Computed values

According to PET-OMat-S (machine-learned potential), niobium(II) sulfide (NbS) (P-6m2, no. 187) has a cell volume (2 atoms) of 31.69 Å³.